Calculated properties

| Compound | Space group | Theory | C_abs/V of a small sphere in water (400–700 nm) [μm²/μm³] | C_abs/V of a small sphere in water (700–1350 nm) [μm²/μm³] |
|---|---|---|---|---|
| ZrNbW4 | F-43m | r2SCAN | 8.2 | 3.1 |
| tungsten(IV) selenide (WSe2) | C2/m | r²SCAN+rVV10 | 6.8 | 4.8 |
| SmPtGe | Pnma | r2SCAN | 16 | 7.1 |
| Ba2MgAg3In4 | P-4m2 | r2SCAN | 29 | 5.1 |
| ZrTaAl2 | Pnma | r2SCAN | 13 | 5.1 |
| LaTaRu2 | P4/mmm | r2SCAN | 11 | 4.0 |
| CaAu2InGa | P4/nmm | r2SCAN | 28 | 3.7 |
| Zr2CuGa2 | P4/mbm | r2SCAN | 14 | 4.3 |
| Sc3Ga5 | Cmcm | r2SCAN | 16 | 5.3 |
| Ba2Pd3Zn | Pmm2 | r2SCAN | 19 | 7.7 |
| Nb5Si2Sb | I4/mcm | r2SCAN | 16 | 5.9 |
| Y2Bi2O | C2/m | r²SCAN+rVV10 | 13 | 5.6 |